Calculated properties

CaHf4Rh5 in P4/mmm by r²SCAN -> N_3d(EF) of Ca in states/(eV·Ca atom) 0.26, N_5d(EF) of Hf in states/(eV·Hf atom) 0.62, N_4d(EF) of Rh in states/(eV·Rh atom) 0.48
Hf2Pd2Au in Cmcm, orthorhombic by r²SCAN -> N_5d(EF) of Hf in states/(eV·Hf atom) 0.76, N_4d(EF) of Pd in states/(eV·Pd atom) 0.10, N_5d(EF) of Au in states/(eV·Au atom) 0.17
Pd8Si in I4/mmm, tetragonal by r²SCAN -> N_4d(EF) of Pd in states/(eV·Pd atom) 1.13, N_3p(EF) of Si in states/(eV·Si atom) 0.21
Ca2Co7 in R-3m by r²SCAN -> N_3d(EF) of Ca in states/(eV·Ca atom) 0.18, N_3d(EF) of Co in states/(eV·Co atom) 0.47
Mg4Rh in Pbam, orthorhombic by r²SCAN -> N_4d(EF) of Rh in states/(eV·Rh atom) 0.38
Pd7InBi2As2 in C2/m, monoclinic by r²SCAN -> N_4d(EF) of Pd in states/(eV·Pd atom) 0.22, N_5s(EF) of In in states/(eV·In atom) 0.091, N_5p(EF) of In in states/(eV·In atom) 0.24, N_6s(EF) of Bi in states/(eV·Bi atom) 0.031, N_6p(EF) of Bi in states/(eV·Bi atom) 0.70, N_4s(EF) of As in states/(eV·As atom) 0.053
YSc4Ru5 in P4/mmm, tetragonal by r²SCAN -> N_4d(EF) of Y in states/(eV·Y atom) 0.44, N_3d(EF) of Sc in states/(eV·Sc atom) 0.40, N_4d(EF) of Ru in states/(eV·Ru atom) 0.87
NdAgPb in P63mc by r²SCAN -> N_5d(EF) of Nd in states/(eV·Nd atom) 0.27, N_4d(EF) of Ag in states/(eV·Ag atom) 0.021, N_6s(EF) of Pb in states/(eV·Pb atom) 0.002, N_6p(EF) of Pb in states/(eV·Pb atom) 0.074